Simulation summary

Bi2O2Te (I4/mmm, #139) / HSE06 / cell volume (10 atoms) 200.8 Å³